First-principles data

With r2SCAN+rVV10, we obtain for non-crystalline Ge41Te31As20Sb8 (remark: a learned potential made the glass) a vibrational contribution to the entropy at room temperature of 5.08 k_B per atom and a vibrational zero-point energy of 24.2 meV/atom.

With r2SCAN+rVV10, we obtain for non-crystalline Te66Ge22Sn12 (remark: a learned potential made the glass) a vibrational contribution to the entropy at room temperature of 5.86 k_B per atom and a vibrational zero-point energy of 18.6 meV/atom.

Calculations on non-crystalline S73As27 with r2SCAN+rVV10 (remark: a learned potential made the glass) yield a vibrational contribution to the entropy at room temperature of 4.04 k_B per atom and a vibrational zero-point energy of 39.3 meV/atom.

With r2SCAN+rVV10, we obtain for non-crystalline Si0.54Mg0.4B0.06O0.87N0.47 (remark: a learned potential made the glass) a vibrational contribution to the entropy at room temperature of 1.64 k_B per atom and a vibrational zero-point energy of 97.2 meV/atom.